Computed values

Formula  Symmetry  Method  Result
PdAuAl4  R-3m  PET-OMAD-S (machine-learned potential)  volume of the unit cell (hexagonal axes) 315.3 Å³; number of atoms in the cell 18
Ga4AsSb3  No. 25  optB88-vdW  unit cell volume 226.0 Å³; number of formula units Z 1; volume per atom 28.26 Å³
Nb4N3  No. 166  r²SCAN  unit cell volume (hexagonal axes, Z = 3) 251.8 Å³
HfTaNb  No. 74  PET-MAD-S 1.6 (machine-learned potential)  volume of the conventional unit cell (Z = 4) 241.5 Å³
Li5SrMgBi2Sb  No. 160  HSE06+D3  volume of the unit cell (hexagonal axes) 633.9 Å³; number of formula units Z 3; volume per atom 21.13 Å³
HfNbN2  No. 123  PBEsol  volume of the unit cell 43.73 Å³; number of atoms in the cell 4
TiTaNbC3  P3m1  LDA  unit cell volume (Z = 1) 62.94 Å³
Sr6As2PTe  No. 14  r2SCAN+rVV10  unit cell volume (Z = 2) 713.2 Å³